Formula, Space group, Theory, Remark, Result
In3Ga3AlP7, R3m, PBEsol, -, "unit-cell volume (hexagonal axes, Z = 3) 939.6 Å³; volume per atom 22.37 Å³"
K2Ga3, I4/mmm, PET-MAD-S 1.6 (machine-learned potential), -, unit cell volume (20 atoms) 541.0 Å³
TiTaNb2, P4mm, PBE, -, volume of the conventional unit cell (Z = 1) 71.42 Å³
SnSi4C5, P3m1, LDA, -, unit cell volume 110.6 Å³; number of formula units Z 1
AgTaSi2Se6, P-31c, r²SCAN+rVV10, -, volume of the conventional unit cell 478.2 Å³; number of atoms in the cell 20; volume per atom 23.91 Å³
Fe7Sb, Im-3m, r2SCAN, -, cell volume V 206.6 Å³; number of formula units Z 2
tetragonal Na3SbS4, P-421c, PBE, -, unit cell volume (Z = 2) 386.2 Å³
Mg4Hf4Cu3AgZn4, P-43m, r2SCAN, -, conventional cell volume 266.4 Å³; number of formula units Z 1
Mg2GaAl2, P2/m, r2SCAN, -, cell volume V 91.78 Å³; number of formula units Z 1
CsLaO2, R-3m, PBEsol, -, "cell volume V (hexagonal axes, Z = 3) 247.1 Å³"
NiGe2, Cmce, r2SCAN, -, unit cell volume 355.4 Å³; number of atoms in the cell 24
CaSO4, I41/amd, HSE06, -, unit cell volume 301.2 Å³; number of atoms in the cell 24
YbB6, Pm-3m, PBE0, -, unit cell volume 70.56 Å³; number of formula units Z 1
AgSbBr6, R-3, HSEsol, -, "unit-cell volume (hexagonal axes, Z = 3) 707.8 Å³"
NiPd6Sn, Fm-3m, PBEsol, -, unit-cell volume (Z = 4) 470.4 Å³; volume per atom 14.70 Å³
CoAg7, Fm-3m, MS1, not the ground state, unit cell volume (32 atoms) 522.6 Å³
BaSnO3, Imma, PBE+rVV10L, -, unit cell volume 288.1 Å³; number of atoms in the cell 20
Ba2AgAuO4, C2/m, HSE06, -, volume of the conventional unit cell 286.7 Å³; number of formula units Z 2
KAlF4, I-4m2, revPBE, -, unit-cell volume 224.4 Å³; number of formula units Z 2
YbCd6, I23, PBE, -, unit-cell volume (Z = 24) 3955 Å³
Hf4Nb4InSn, Cmmm, LDA, -, unit cell volume (Z = 2) 382.1 Å³
rock-salt HfN, Fm-3m, PET-OMat-S (machine-learned potential), -, cell volume V 93.20 Å³; number of formula units Z 4; volume per atom 11.65 Å³
NpSi3, P4/mmm, PET-OMat-S (machine-learned potential), -, unit cell volume 64.31 Å³; number of atoms in the cell 4
fcc Hf, -, WC, -, unit cell volume (4 atoms) 86.97 Å³